Within MACE-MPA-0 (machine-learned potential), MnFe2PtPd2 in P4mm is found to have a ΔE$_f$ of -0.1 eV per atom.

Within r²SCAN, orthorhombic BiInO$_4$ in Cmmm is found to have a ΔE$_f$ of -1.3 eV per atom.